Calculated properties

Formula & Symmetry & Method & Result \\
\hline
Hf1 O4 Sn1 & P$\bar{4}$m2 & rev-vdW-DF2 & conventional cell volume 68.43 Å³; number of formula units Z 1 \\
bismuth sodium titanate & P4mm & PBE+U & unit cell volume 135.1 Å³; number of atoms in the cell 10 \\